DFT results

TaWSe4 (Pm) by r2SCAN+rVV10 -> shortest W–Se bond length 2.54 Å, shortest Ta–Se bond length 2.57 Å
orthorhombic Ag2 Au3 Cu3 (Immm, No. 71) by r2SCAN -> shortest Cu–Au bond length 2.68 Å, shortest Cu–Ag bond length 2.72 Å
monoclinic Cu1 Se2 Y3 (C2/m, No. 12) by r2SCAN -> shortest Y–Cu bond length 2.82 Å, shortest Y–Se bond length 2.88 Å
triclinic C₂₈H₂₈CuN₂O₈ (P1̄, No. 2) by r2SCAN+rVV10 -> shortest H–O bond length 0.99 Å, shortest H–C bond length 1.08 Å, shortest C–O bond length 1.27 Å, shortest N–C bond length 1.34 Å, dNN(C–C) 1.38 Å, shortest Cu–O bond length 1.96 Å
C13H11N3O5 (P21) by r2SCAN+rVV10 -> shortest H–O bond length 0.98 Å, shortest H–N bond length 1.02 Å, shortest C–H bond length 1.08 Å, shortest C–O bond length 1.23 Å, shortest O–N bond length 1.23 Å, shortest C–N bond length 1.31 Å
tetragonal Ca1 F8 Na2 Pu1 (I4̄m2, No. 119) by r2SCAN+U -> shortest Pu–F bond length 2.26 Å, shortest Ca–F bond length 2.35 Å, shortest Na–F bond length 2.40 Å
Ti6Ni5Pt (P-1) by r2SCAN -> shortest Ti–Ni bond length 2.38 Å, dNN(Ti–Ti) 2.63 Å, shortest Ti–Pt bond length 2.64 Å
DyPdSn (Pnma) by r2SCAN -> shortest Pd–Sn bond length 2.68 Å, shortest Dy–Pd bond length 3.09 Å
rhombohedral C2 Ga1 Na1 O6 (R3̄, No. 148) by r2SCAN -> shortest C–O bond length 1.28 Å, shortest Ga–O bond length 1.98 Å, shortest Na–O bond length 2.38 Å
rhombohedral Fr2 I6 V1 (R3̄m, No. 166) by r2SCAN+U+rVV10 -> shortest V–I bond length 2.77 Å, shortest Fr–I bond length 4.03 Å
NbPd14Zn (P4/mmm) by r2SCAN -> shortest Nb–Pd bond length 2.72 Å, dNN(Pd–Pd) 2.72 Å, shortest Pd–Zn bond length 2.73 Å
Zr3In (Pm-3n) by r2SCAN -> dNN(Zr–Zr) 2.82 Å, shortest Zr–In bond length 3.16 Å
CaSb2 (P21/m) by r2SCAN+rVV10 -> dNN(Sb–Sb) 2.92 Å, shortest Ca–Sb bond length 3.25 Å
CoAl2F9 (C2/m) by r2SCAN+U -> shortest Al–F bond length 1.78 Å, shortest Co–F bond length 1.89 Å
monoclinic Mg3 Pt2 Zn2 (C2/m, No. 12) by r2SCAN -> shortest Pt–Zn bond length 2.65 Å, shortest Mg–Zn bond length 2.72 Å, dNN(Mg–Mg) 2.73 Å
Gd3Ni8Al (P63/mmc) by r2SCAN -> dNN(Ni–Ni) 2.44 Å, shortest Ni–Al bond length 2.51 Å, shortest Gd–Ni bond length 2.83 Å
AgInBi (F-43m) by r2SCAN+rVV10 -> shortest Ag–Bi bond length 2.95 Å, shortest Ag–In bond length 2.95 Å
orthorhombic Al2 Ca1 Ga4 (Cmcm, No. 63) by r2SCAN -> dNN(Ga–Ga) 2.45 Å, shortest Ga–Al bond length 2.48 Å, shortest Ca–Ga bond length 3.19 Å
Mo2N3 (Cm) by r2SCAN -> shortest Mo–N bond length 1.97 Å
tetragonal La5 Mg4 Sc1 (P4/mmm, No. 123) by r2SCAN -> shortest La–Mg bond length 3.42 Å, shortest La–Sc bond length 3.47 Å
W2IrPt (Pmm2) by r2SCAN -> shortest W–Ir bond length 2.74 Å, shortest W–Pt bond length 2.74 Å
tetragonal Bi1 Pd9 V2 (P4/mmm, No. 123) by r2SCAN -> dNN(Pd–Pd) 2.73 Å, shortest V–Pd bond length 2.74 Å, shortest Pd–Bi bond length 2.80 Å
hexagonal Ac1 Ga1 Pd1 (P6̄m2, No. 187) by r2SCAN -> shortest Pd–Ga bond length 2.60 Å, shortest Ac–Ga bond length 3.36 Å
PaTiBr6 (C2/m) by r2SCAN+U+rVV10 -> shortest Ti–Br bond length 2.70 Å, shortest Pa–Br bond length 2.79 Å